First-principles data

At the r2SCAN level, scandium nickel boride (ScNi$_{2}$B$_{2}$) (space group No. 15) shows a Sc 3d PDOS per atom integrated over occupied states of 1.8, an E$_{F}$-referenced center of mass of the occupied Sc 3d partial DOS of -2.68 eV, a Ni 3d PDOS per atom integrated over occupied states of 8.7, an E$_{F}$-referenced center of mass of the occupied Ni 3d partial DOS of -2.90 eV, a B 2p PDOS per atom integrated over occupied states of 2.8 and an E$_{F}$-referenced center of mass of the occupied B 2p partial DOS of -4.47 eV. At the r2SCAN+rVV10 level, C$_{12}$H$_{18}$CuN$_{4}$O$_{4}$ (space group No. 4) shows a C 2p PDOS per atom integrated over occupied states of 2.7, a centre of gravity of the occupied C 2p states with respect to the top of the valence band of -5.82 eV, an O 2p PDOS per atom integrated over occupied states of 4.9 and a centre of gravity of the occupied O 2p states with respect to the top of the valence band of -4.46 eV. At the r2SCAN level, scandium palladium germanide (ScPd$_{7}$Ge$_{2}$) (space group No. 139) shows a Ge 4p PDOS per atom integrated over occupied states of 2.7 and an E$_{F}$-referenced center of mass of the occupied Ge 4p partial DOS of -4.26 eV. According to r2SCAN, Sr$_{2}$Ag$_{3}$Al intermetallic (space group No. 8) has an Ag 4d PDOS per atom integrated over occupied states of 9.9, an E$_{F}$-referenced center of mass of the occupied Ag 4d partial DOS of -4.97 eV, an Al 3p PDOS per atom integrated over occupied states of 3.0 and an E$_{F}$-referenced center of mass of the occupied Al 3p partial DOS of -1.76 eV. According to r2SCAN, Y$_{4}$Fe$_{2}$Ga$_{5}$ intermetallic (space group No. 10) has a Ga 4p PDOS per atom integrated over occupied states of 2.3 and an E$_{F}$-referenced center of mass of the occupied Ga 4p partial DOS of -2.31 eV. At the r2SCAN level, lanthanum iridium bismuth antimonide (La$_{2}$Ir$_{4}$BiSb$_{3}$) (space group No. 115) shows a Bi 6s PDOS per atom integrated over occupied states of 1.7, an E$_{F}$-referenced center of mass of the occupied Bi 6s partial DOS of -11.79 eV, a Bi 6p PDOS per atom integrated over occupied states of 3.1, an E$_{F}$-referenced center of mass of the occupied Bi 6p partial DOS of -4.21 eV, a Sb 5s PDOS per atom integrated over occupied states of 1.5 and an E$_{F}$-referenced center of mass of the occupied Sb 5s partial DOS of -10.45 eV. At the r2SCAN level, ScZrRuAl intermetallic (space group No. 99) shows a Sc 3d PDOS per atom integrated over occupied states of 1.8, an E$_{F}$-referenced center of mass of the occupied Sc 3d partial DOS of -2.41 eV, a Zr 4d PDOS per atom integrated over occupied states of 3.1, an E$_{F}$-referenced center of mass of the occupied Zr 4d partial DOS of -2.53 eV, a Ru 4d PDOS per atom integrated over occupied states of 7.4 and an E$_{F}$-referenced center of mass of the occupied Ru 4d partial DOS of -2.75 eV. At the r2SCAN level, yttrium nickel silver germanide (Y$_{2}$Ni$_{4}$AgGe$_{3}$) (space group No. 115) shows a Ge 4s PDOS per atom integrated over occupied states of 1.4, an E$_{F}$-referenced center of mass of the occupied Ge 4s partial DOS of -9.23 eV, a Ge 4p PDOS per atom integrated over occupied states of 3.2 and an E$_{F}$-referenced center of mass of the occupied Ge 4p partial DOS of -3.40 eV. At the r2SCAN level, Ti4CuZnN2 (space group P-6m2) shows a N 2p PDOS per atom integrated over occupied states of 4.1 and an E$_{F}$-referenced center of mass of the occupied N 2p partial DOS of -5.57 eV. At the r2SCAN level, zirconium cobalt phosphide (ZrCo$_{5}$P$_{2}$) (space group No. 71) shows a Zr 4d PDOS per atom integrated over occupied states of 3.1, an E$_{F}$-referenced center of mass of the occupied Zr 4d partial DOS of -2.90 eV, a Co 3d PDOS per atom integrated over occupied states of 7.9, an E$_{F}$-referenced center of mass of the occupied Co 3d partial DOS of -2.06 eV, a P 3p PDOS per atom integrated over occupied states of 3.7 and an E$_{F}$-referenced center of mass of the occupied P 3p partial DOS of -5.71 eV. According to r2SCAN, SrIr2GeSi (space group I4mm) has an Ir 5d PDOS per atom integrated over occupied states of 8.2, an E$_{F}$-referenced center of mass of the occupied Ir 5d partial DOS of -3.43 eV, a Ge 4s PDOS per atom integrated over occupied states of 1.5, an E$_{F}$-referenced center of mass of the occupied Ge 4s partial DOS of -9.41 eV, a Ge 4p PDOS per atom integrated over occupied states of 3.0 and an E$_{F}$-referenced center of mass of the occupied Ge 4p partial DOS of -3.96 eV. According to r2SCAN, chromium carbide (Cr$_{3}$C$_{2}$) (space group No. 62) has a Cr 3d PDOS per atom integrated over occupied states of 5.0, an E$_{F}$-referenced center of mass of the occupied Cr 3d partial DOS of -2.94 eV, a C 2p PDOS per atom integrated over occupied states of 3.3 and an E$_{F}$-referenced center of mass of the occupied C 2p partial DOS of -4.86 eV.